DFT results

At the DFT-r2SCAN level, brookite titanium dioxide(010) surface (O termination above Ti) shows a computed gap at face of 2.74 eV.